First-principles data

Task: estimate the DFT-r2SCAN result for L21 Ru₂MnGe.
Answer: 50 K vibrational entropy 5.6 J/(mol K), 100 K vibrational entropy 30.0 J/(mol K), 200 K vibrational entropy 79.6 J/(mol K), 298 K vibrational entropy 115.2 J/(mol K), 600 K vibrational entropy 182.0 J/(mol K) and 1000 K vibrational entropy 232.4 J/(mol K)

Task: estimate the r2SCAN+rVV10 result for Na(CH4ON2)Cl·H2O [C2].
Answer: 50 K vibrational entropy 25 J/(mol K), 100 K vibrational entropy 70 J/(mol K), 200 K vibrational entropy 147 J/(mol K), 298 K vibrational entropy 208 J/(mol K), 600 K vibrational entropy 344 J/(mol K) and 1000 K vibrational entropy 467 J/(mol K)

Task: estimate the DFT-r2SCAN result for K₄Ru(NO₂)₆ [R-3].
Answer: 50 K vibrational entropy 62 J/(mol K), 100 K vibrational entropy 184 J/(mol K), 200 K vibrational entropy 386 J/(mol K), 298 K vibrational entropy 534 J/(mol K), 600 K vibrational entropy 844 J/(mol K) and 1000 K vibrational entropy 1106 J/(mol K)

Task: estimate the DFT-r2SCAN result for alpha-Nd₂S₃.
Answer: 50 K vibrational entropy 15.5 J/(mol K), 100 K vibrational entropy 52.0 J/(mol K), 200 K vibrational entropy 116.0 J/(mol K), 298 K vibrational entropy 160.5 J/(mol K), 600 K vibrational entropy 244.5 J/(mol K) and 1000 K vibrational entropy 307.5 J/(mol K)
Experiment gives it a standard entropy of 185.4 J/(mol K) (orthorhombic, 298 K).

Q: What does DFT-r2SCAN give for Bi₂(SeO₃)₂(SeO₄) [C2/c]?
A: The 50 K vibrational entropy is 52 J/(mol K), the 100 K vibrational entropy is 134 J/(mol K), the 200 K vibrational entropy is 268 J/(mol K), the 298 K vibrational entropy is 375 J/(mol K), the 600 K vibrational entropy is 598 J/(mol K) and the 1000 K vibrational entropy is 780 J/(mol K).

Q: What does DFT-r2SCAN give for MgB₉N [R-3m]?
A: The 50 K vibrational entropy is 2 J/(mol K), the 100 K vibrational entropy is 11 J/(mol K), the 200 K vibrational entropy is 42 J/(mol K), the 298 K vibrational entropy is 80 J/(mol K), the 600 K vibrational entropy is 202 J/(mol K) and the 1000 K vibrational entropy is 322 J/(mol K).

Q: What does DFT-r2SCAN give for Ba3Ga2Al3 [P63/mmc]?
A: The 50 K vibrational entropy is 56.8 J/(mol K), the 100 K vibrational entropy is 136.8 J/(mol K), the 200 K vibrational entropy is 252.0 J/(mol K), the 298 K vibrational entropy is 326.4 J/(mol K), the 600 K vibrational entropy is 463.2 J/(mol K) and the 1000 K vibrational entropy is 564.0 J/(mol K).

Task: estimate the r2SCAN+U+rVV10 result for FeSb₂F₈ [P-1].
Answer: 50 K vibrational entropy 34 J/(mol K), 100 K vibrational entropy 100 J/(mol K), 200 K vibrational entropy 220 J/(mol K), 298 K vibrational entropy 310 J/(mol K), 600 K vibrational entropy 487 J/(mol K) and 1000 K vibrational entropy 625 J/(mol K)

Task: estimate the r2SCAN+rVV10 result for Mg2CdTe3 [Cc].
Answer: 50 K vibrational entropy 48.6 J/(mol K), 100 K vibrational entropy 106.8 J/(mol K), 200 K vibrational entropy 190.8 J/(mol K), 298 K vibrational entropy 246.6 J/(mol K), 600 K vibrational entropy 348.0 J/(mol K) and 1000 K vibrational entropy 424.2 J/(mol K)

Q: What does DFT-r2SCAN give for rock-salt GaTe [Fm-3m]?
A: The 50 K vibrational entropy is 16.6 J/(mol K), the 100 K vibrational entropy is 42.2 J/(mol K), the 200 K vibrational entropy is 74.2 J/(mol K), the 298 K vibrational entropy is 93.6 J/(mol K), the 600 K vibrational entropy is 128.2 J/(mol K) and the 1000 K vibrational entropy is 153.6 J/(mol K).
In experiments on GaTe (C2/m), the standard entropy is 85.4 J/(mol K) (298 K, calorimetry).

Q: What does DFT-r2SCAN give for Ca₃BiO₆ [R-3]?
A: The 50 K vibrational entropy is 15 J/(mol K), the 100 K vibrational entropy is 57 J/(mol K), the 200 K vibrational entropy is 152 J/(mol K), the 298 K vibrational entropy is 230 J/(mol K), the 600 K vibrational entropy is 388 J/(mol K) and the 1000 K vibrational entropy is 512 J/(mol K).

Q: What does r2SCAN+rVV10 give for NiC₆N₂H₄Br₂ [Pmc2₁]?
A: The 50 K vibrational entropy is 32 J/(mol K), the 100 K vibrational entropy is 84 J/(mol K), the 200 K vibrational entropy is 171 J/(mol K), the 298 K vibrational entropy is 237 J/(mol K), the 600 K vibrational entropy is 394 J/(mol K) and the 1000 K vibrational entropy is 542 J/(mol K).